MgZr₄N₅ (3 1 0) surface (I4/m) by DFT (r2SCAN) => Ead (intact H₂, r2SCAN) -0.15 eV
magnesium oxide (21-30) surface (P6₃/mmc) by DFT (r2SCAN) => Ead (intact H₂, r2SCAN) -0.17 eV